DFT (r2SCAN) run on orthorhombic LuSeF (space group Pnma, orthorhombic) finished: conventional cell volume (Z = 4) = 214.2 Å³, volume per atom = 17.85 Å³
BEEF-vdW run on rhombohedral SrZrN2 (space group R-3m, rhombohedral) finished: volume of the conventional unit cell (hexagonal axes) = 177.9 Å³, number of atoms in the cell = 12
DFT (PBEsol) run on bcc palladium finished: unit-cell volume (2 atoms) = 29.31 Å³, volume per atom = 14.66 Å³
DFT (r2SCAN) run on orthorhombic ZrCu2Si2 (space group Fmmm, orthorhombic) finished: unit cell volume (20 atoms) = 284.9 Å³, volume per atom = 14.25 Å³
hybrid DFT (HSE06) run on rhombohedral Cs3Rb2CuBiSb (space group R3m, rhombohedral) finished: unit cell volume (hexagonal axes, 24 atoms) = 1052 Å³, volume per atom = 43.85 Å³
PET-MAD-S 1.6 (machine-learned potential) run on MgLi2SiS4 (space group I-42m) finished: volume of the conventional unit cell = 319.7 Å³, number of formula units Z = 2, volume per atom = 19.98 Å³
DFT (r2SCAN) run on Hf2SnO6 (space group P21/c) finished: conventional cell volume (36 atoms) = 420.8 Å³
rVV10 run on orthorhombic La3Ni (space group Pnma, orthorhombic) finished: cell volume V = 494.4 Å³, number of atoms in the cell = 16
DFT (r2SCAN) run on tetragonal VTaAl6 (space group P4/mmm, tetragonal) finished: unit cell volume = 120.5 Å³, number of formula units Z = 1
DFT (r2SCAN) run on cubic Ca2AlTaO6 (space group Fm-3m, cubic) finished: unit cell volume (Z = 4) = 452.4 Å³, volume per atom = 11.31 Å³
hybrid DFT (HSE06) run on Li4GeO4 (space group Cmcm) finished: unit-cell volume (36 atoms) = 342.4 Å³, volume per atom = 9.510 Å³
r²SCAN+rVV10 run on tetragonal CaHgCd2Se4 (space group I-42m, tetragonal) finished: volume of the conventional unit cell = 481.4 Å³, number of atoms in the cell = 16